Computed values

Task: estimate the r2SCAN result for CO5Sc5 [C2/m].
Answer: volume of the unit cell 262.5 Å³ and number of atoms in the cell 22

Task: estimate the PBEsol result for As3In8P4Sb [P3m1].
Answer: volume of the unit cell (16 atoms) 440.5 Å³

Q: What does SevenNet-0 (machine-learned potential) give for IrPtSi2 [P21/m]?
A: The volume of the unit cell (8 atoms) is 120.3 Å³.

Task: estimate the HSEsol result for NaAuC2 [P4/mmm].
Answer: volume of the unit cell (Z = 1) 71.83 Å³

Q: What does vdW-DF-cx give for AgCaP [F-43m]?
A: The volume of the unit cell (Z = 4) is 256.8 Å³.

Q: What does r2SCAN give for BeHg3Te5Zn [Pm]?
A: The volume of the unit cell (Z = 2) is 628.4 Å³ and the volume per atom is 31.42 Å³.

Q: What does GFN1-xTB (tight binding) give for Al3InBP5 [Cm]?
A: The volume of the unit cell is 406.3 Å³ and the number of atoms in the cell is 20.

Q: What does r2SCAN+rVV10 give for Cs6Ga4W3Mo3Te14 [Cm]?
A: The volume of the unit cell is 2086 Å³ and the number of formula units Z is 2.

Task: estimate the r2SCAN result for CdScPdNi [F-43m].
Answer: volume of the unit cell 260.4 Å³ and number of formula units Z 4

Q: What does r2SCAN+U give for Tl2Ba5Fe5(SO4)12 [P-1]?
A: The volume of the unit cell (Z = 1) is 999.4 Å³.

Q: What does HISS give for IrCo2GeSi2 [P4mm]?
A: The volume of the unit cell (6 atoms) is 68.63 Å³ and the volume per atom is 11.44 Å³.

Q: What does LDA give for cubic LaAlO3 [Pm-3m]?
A: The volume of the unit cell (5 atoms) is 52.50 Å³ and the volume per atom is 10.50 Å³.